{"formula": "ZrTiIr", "sg": "#74", "xc": "the Boltzmann equation for a metal (on r2SCAN's electron-phonon coupling, with PBEsol's spin-orbit correction)", "electron MFP at 300 K (r²SCAN, incl. SOC correction if any) [nm]": 3.6, "ρ_ph(300 K) [μΩ·cm]": 42.82, "line resistivity at 8 nm linewidth and 300 K (square cross-section, r2SCAN with any spin-orbit coupling correction) [μΩ·cm]": 56.4, "Drude relaxation time at 300 K (r2SCAN, with any spin-orbit correction) [fs]": 10.5, "maximum-to-minimum directional resistivity ratio from r2SCAN with any spin-orbit coupling correction": 1.12, "lowest principal value of ρ_e-ph at 300 K from r2SCAN with any correction for spin-orbit interaction [μΩ·cm]": 41.20}